r2SCAN gives rock-salt VC [Fm-3m] a conventional cell volume of 71.20 Å³ and a number of formula units Z of 4. r2SCAN+rVV10 gives C24H22Na2O12P4 [P-1] a conventional cell volume (64 atoms) of 618.2 Å³. r2SCAN predicts that Mn3SnSb2 [P63/mmc] has a conventional cell volume (12 atoms) of 257.0 Å³. r2SCAN+U gives Hf2V2O9 [Cmce] a conventional cell volume (104 atoms) of 1498 Å³ and a volume per atom of 14.40 Å³. r2SCAN gives Rb2OsSbO6 [Fm-3m] a conventional cell volume of 509.2 Å³ and a number of formula units Z of 4. r2SCAN+rVV10 gives K2PtI6 [Fm-3m] a conventional cell volume of 1368 Å³ and a number of formula units Z of 4. r2SCAN predicts that RuRhGa2 [Fm-3m] has a conventional cell volume (16 atoms) of 215.0 Å³. r2SCAN gives BiMn3O6 [P-1] a conventional cell volume of 348.9 Å³ and a number of atoms in the cell of 30. r2SCAN predicts that La2Ir5Ga2 [R-3m] has a conventional cell volume (hexagonal axes, Z = 6) of 978.5 Å³. PBEsol predicts that NbRuCo2 [P4/mmm] has a conventional cell volume (Z = 1) of 50.01 Å³. rVV10 predicts that BaTeI [Immm] has a conventional cell volume of 526.6 Å³ and a number of atoms in the cell of 12. r2SCAN predicts that CrFe3Pd12 [P4/mmm] has a conventional cell volume (16 atoms) of 231.8 Å³.